Computed values

r²SCAN+U run on LiMn3H2P3O12 (C2/c) finished: electric field gradient V_zz at Li = 0.162 ×10²¹ V/m², Li-site field-gradient asymmetry parameter = 0.72, unsigned quadrupole coupling constant (QCC) of Li = 0.156 MHz, frequency of the uppermost Li NQR line = 0.085 MHz, electric field gradient V_zz at H = 1.16 ×10²¹ V/m², H-site field-gradient asymmetry parameter = 0.39
DFT-r2SCAN run on FeMn3Ti4 (P4/mmm), vanadium on the Ti site (next to 8 Mn), substitution level 1/16 (remark: doubtful) finished: substitution energy E_sub = -0.19 eV
r²SCAN+U run on MnNiNa2O4 (P2/m) finished: DOS effective mass m_d* of the conduction band = 2.6 m_e, conduction-band effective DOS at 300 K = 1e+20 cm⁻³, separation between the lowest conduction band and the next one of the same spin = 0.96 eV, separation between E_c↑ and E_c↓ = 0.91 eV, m_h* = 1.4 m_e, hole DOS mass m_dh = 1.8 m_e
DFT-r2SCAN run on La8Ge5As (I-4) finished: occupation n_5d per La atom = 2.0, occupation n_4f per La atom = 0.1, La 4f-band center vs. E_F (occupied states) = -1.45 eV, occupation n_4s per Ge atom = 1.4, Ge 4s-band center vs. E_F (occupied states) = -7.83 eV, occupation n_4p per Ge atom = 3.0